Calculated properties

tetragonal urea (CH4N2O), at 3 GPa; HSE06+D3; change in volume -11.11 %
GaAlB2N4 in R3m, at 5 GPa; DFT-r2SCAN; change in volume -1.869 %
silver copper bromide (Ag3CuBr8) in R-3m, at 4 GPa; DFT-r2SCAN; change in volume -7.231 %
Sn5Pb4Si3 in P3m1, at 0.5 GPa; DFT-r2SCAN; change in volume -1.141 %
chalcopyrite CuInS2 in I-42d, at 3 GPa; DFT-HSE06; change in volume -4.112 %
Mn-Pt-Fe compound Mn3Pt2Fe3 in R-3m, at 3 GPa; DFT-PBEsol (remark: not the ground state); change in volume -1.498 %
tin titanium selenide (SnTiSe4) in P-42c, at 1.5 GPa; DFT-r2SCAN; change in volume -6.521 %
barium titanium ruthenium oxide (Ba4TiRu3O12) in R-3m, at 5 GPa; DFT-r2SCAN; change in volume -3.301 %
Sb2O3 in P6_3mc, at 8 GPa; DFT-HSE06; change in volume -6.193 %
NiCN2 in P-6m2, at 8 GPa; DFT-PBEsol; change in volume -7.670 %
Zr-Ru-In compound Zr2RuIn in P4/mmm, at 8 GPa; DFT-r2SCAN; change in volume -5.671 %